DFT results

At the r2SCAN with HSE06 band edges level, Va<sub>O</sub> in sodium ditellurite (Na<sub>2</sub>Te<sub>2</sub>O<sub>5</sub>) (space group C2/c) (Wyckoff site 8f, x = 0.25, y = 0.25, z = 0.37) (remark: further charges may be stable) shows a zero-phonon line for electron capture in charge state +2 of 2.17 eV and a classical NMP barrier (e⁻ capture, initial charge state +2) of 0.04 eV.